With r²SCAN+rVV10, we obtain for NaK2S3 (space group No. 38) a density of 2.01 g/cm3, an energy relative to competing phases of 30 meV atom⁻¹ and a cohesive energy of 3.10 eV atom⁻¹. With r²SCAN+rVV10, we obtain for KNbO2 (space group P63/mmc) a density of 5.45 g/cm3 and a cohesive energy of 5.74 eV atom⁻¹. Calculations on SCl5PO (space group No. 11) with r²SCAN+D4 yield a density of 2.00 g/cm3 and an energy relative to competing phases of 47 meV atom⁻¹. With r2SCAN, we obtain for CdZr3O (space group No. 221) a density of 7.40 g/cm3, an energy relative to competing phases of 87 meV atom⁻¹, a cohesive energy of 5.36 eV atom⁻¹ and a total DOS at the Fermi energy of 0.98 per eV per atom. With r²SCAN+D3, we obtain for LaSb3F12 (space group No. 8) a density of 4.89 g/cm3. Calculations on Al2Ba3Ge3 (space group No. 189) with r2SCAN yield a density of 4.55 g/cm3, an energy relative to competing phases of 37 meV atom⁻¹, a cohesive energy of 3.69 eV atom⁻¹ and a total DOS at the Fermi energy of 0.40 per eV per atom. Calculations on WTiBa2O6 (space group No. 225) with r2SCAN yield a density of 7.68 g/cm3, an energy relative to competing phases of 42 meV atom⁻¹, a cohesive energy of 6.40 eV atom⁻¹ and a total DOS at the Fermi energy of 0.28 per eV per atom. Calculations on CrMnI5 (space group No. 2) with r²SCAN+U+rVV10 yield a density of 5.24 g/cm3 and an energy relative to competing phases of 79 meV atom⁻¹. With r2SCAN, we obtain for CuMn2O4 (copper manganite) (space group No. 15) a density of 5.49 g/cm3 and an energy relative to competing phases of 9 meV atom⁻¹. Experimentally, CuMn2O4 (Fd-3m) has a density of 5270 kg/m³. Calculations on Be2LiNa3F8 (space group No. 164) with r2SCAN yield a density of 2.78 g/cm3, an energy relative to competing phases of 19 meV atom⁻¹ and a cohesive energy of 4.64 eV atom⁻¹. Calculations on FeMnS2 (space group No. 122) with r2SCAN yield a density of 3.62 g/cm3 and a cohesive energy of 4.26 eV atom⁻¹. Calculations on tetragonal thallium monoselenide (space group No. 140) with r²SCAN+rVV10 yield a density of 8.32 g/cm3, an energy relative to competing phases of -26 meV atom⁻¹ and a cohesive energy of 2.90 eV atom⁻¹. In experiments on it, the density is 8.15 g/cm³ (tetragonal). Calculations on FeAlP2O8 (space group No. 1) with r²SCAN+U yield a density of 2.71 g/cm3. With r²SCAN+rVV10, we obtain for RbNaTeCl6 (space group P312) a density of 2.58 g/cm3, an energy relative to competing phases of 42 meV atom⁻¹ and a cohesive energy of 2.81 eV atom⁻¹. With r2SCAN, we obtain for FeMnY2O6 (space group No. 14) a density of 5.71 g/cm3, an energy relative to competing phases of 14 meV atom⁻¹, a cohesive energy of 6.23 eV atom⁻¹ and a total DOS at the Fermi energy of 0.04 per eV per atom. With r²SCAN+rVV10, we obtain for Ba4O3Cl2 (space group P-62m) a density of 5.25 g/cm3, an energy relative to competing phases of 189 meV atom⁻¹ and a cohesive energy of 4.96 eV atom⁻¹.